Computed values

Within DD-r2SCANH with spin-orbit coupling, RbIO4 [No. 88] is found to have a theoretical band gap Eg of 7.13 eV. Within HSE, CrCaN2 [No. 122] is found to have a theoretical band gap Eg of 0.27 eV. MoTaSe3Cl [No. 156] was studied in HSE, where its theoretical band gap Eg equals 1.03 eV. Within HSE06@PBE, Al2MgGeN4 [No. 82] is found to have a theoretical band gap Eg of 4.38 eV. Within r²SCAN, LiPO3 [No. 15] is found to have a theoretical band gap Eg of 6.90 eV. zinc-blende AlP was studied in GW (G0W0@PBE), where its theoretical band gap Eg equals 2.34 eV. Experiment gives AlP (F-43m) a band gap of 2.42 eV (zincblende, 300 K, indirect). InAl3Sb4 [R3m] was studied in B3LYP, where its theoretical band gap Eg equals 1.82 eV. Within SCAN, KS3Br [No. 160] is found to have a theoretical band gap Eg of 1.82 eV. Lu2Ag2CdS5 [C2/m] was studied in HSE, where its theoretical band gap Eg equals 1.96 eV. Within PBEsol0, WPb3O5BrCl [No. 63] ((010)-plane biaxial strain: -1%) is found to have a theoretical band gap Eg of 4.01 eV. CaNH [No. 62] was studied in HSE, where its theoretical band gap Eg equals 3.24 eV. Within PBE+D3, alpha-PbCsCl3 is found to have a theoretical band gap Eg of 2.08 eV. Within G0W0 with spin-orbit coupling, GaKGe [No. 194] is found to have a theoretical band gap Eg of 0.63 eV. Sc2NS [No. 194] was studied in r2SCAN+rVV10, where its theoretical band gap Eg equals 0.00 eV. NaCaLuH6 [P-6] was studied in GW (G0W0@r2SCAN), where its theoretical band gap Eg equals 5.26 eV. Ga5Ag5Te6S4 [No. 122] was studied in r2SCAN+rVV10, where its theoretical band gap Eg equals 0.85 eV. Within HSE, La2BrCl5 [No. 6] is found to have a theoretical band gap Eg of 5.43 eV. Within r²SCAN, ScSe [No. 225] (using the LaSe cell parameters) is found to have a theoretical band gap Eg of 0.00 eV. Within HSE06@PBE, the (11-20) surface of GeSi3 [R3m] (5.8 Å film, hydrogen-capped) is found to have a theoretical band gap Eg of 2.14 eV. Pt [Fm-3m] (+1.5% uniaxial strain along [110]) was studied in AM05+SOC, where its theoretical band gap Eg equals 0.00 eV. Experiment gives unstrained Pt (Fm-3m) a band gap of 0 eV (a metal, no gap). Within r²SCAN, β-LiPb [Pm-3m] is found to have a theoretical band gap Eg of 0.00 eV. Within r²SCAN, Os4RaCsP4 [No. 123] is found to have a theoretical band gap Eg of 0.00 eV. Within r²SCAN, UB2O6 [No. 15] is found to have a theoretical band gap Eg of 2.80 eV. Hf2LaRbO6 [No. 123] was studied in an optimally tuned hybrid with spin-orbit coupling, where its theoretical band gap Eg equals 5.68 eV.